When H8 K1 N3 in No. 20 is calculated with r2SCAN+rVV10, the second-order elastic constant C11 is 22.0 GPa, the second-order elastic constant C12 is 12.1 GPa, the second-order elastic constant C13 is 11.4 GPa, the second-order elastic constant C22 is 35.7 GPa, the second-order elastic constant C23 is 10.0 GPa and the second-order elastic constant C33 is 33.6 GPa.

When Ni2SbO3 in P-1 is calculated with r2SCAN+U, the second-order elastic constant C24 is -6.5 GPa, the second-order elastic constant C25 is -17.8 GPa, the second-order elastic constant C26 is -5.9 GPa, the second-order elastic constant C34 is -7.9 GPa, the second-order elastic constant C35 is -36.0 GPa and the second-order elastic constant C36 is -0.5 GPa.

When In1 Pd2 Sc4 Zn1 in No. 166 is calculated with r2SCAN, the second-order elastic constant C11 is 151 GPa, the second-order elastic constant C12 is 78.2 GPa, the second-order elastic constant C13 is 64.8 GPa, the second-order elastic constant C33 is 158 GPa, the second-order elastic constant C44 is 29.7 GPa and the second-order elastic constant C14 is -10.1 GPa.

We ran r2SCAN on BaPd2Ga3 in Cmcm and found that its second-order elastic constant C44 is 40.2 GPa, its second-order elastic constant C55 is 25.2 GPa and its second-order elastic constant C66 is 37.3 GPa.

When P1 S2 Sc1 Se2 in No. 2 is calculated with r2SCAN+rVV10, the second-order elastic constant C44 is 7.9 GPa, the second-order elastic constant C55 is 10.7 GPa, the second-order elastic constant C66 is 20.0 GPa, the second-order elastic constant C14 is 1.8 GPa, the second-order elastic constant C15 is -4.6 GPa and the second-order elastic constant C16 is -18.3 GPa.

When Bi1 Ga2 Zr5 in No. 140 is calculated with r2SCAN, the second-order elastic constant C11 is 207 GPa, the second-order elastic constant C12 is 72.3 GPa, the second-order elastic constant C13 is 74.4 GPa, the second-order elastic constant C33 is 170 GPa, the second-order elastic constant C44 is 61.2 GPa and the second-order elastic constant C66 is 67.8 GPa.

When La2NiMnO6 in P21/c is calculated with r2SCAN+U, the second-order elastic constant C46 is 1.4 GPa.

When La2Fe3 in P-3m1 is calculated with r2SCAN+rVV10, the second-order elastic constant C11 is 106 GPa, the second-order elastic constant C12 is 61.4 GPa, the second-order elastic constant C13 is 20.4 GPa, the second-order elastic constant C33 is 18.2 GPa, the second-order elastic constant C44 is 15.6 GPa and the second-order elastic constant C14 is 1.4 GPa.

When Cs1 Mo1 N3 O11 in No. 5 is calculated with r2SCAN, the second-order elastic constant C46 is -0.1 GPa.

We ran r2SCAN+rVV10 on La4 N2 Se1 Te2 in No. 12 and found that its second-order elastic constant C46 is -1.8 GPa.

When Cd1 S1 Se4 Zn4 in No. 44 is calculated with r2SCAN, the second-order elastic constant C44 is 37.8 GPa, the second-order elastic constant C55 is 37.0 GPa and the second-order elastic constant C66 is 16.3 GPa.

We ran r2SCAN on Ca1 N1 Rh1 in No. 123 and found that its second-order elastic constant C11 is 110 GPa, its second-order elastic constant C12 is 75.3 GPa, its second-order elastic constant C13 is 54.7 GPa, its second-order elastic constant C33 is 634 GPa, its second-order elastic constant C44 is 34.3 GPa and its second-order elastic constant C66 is 64.5 GPa.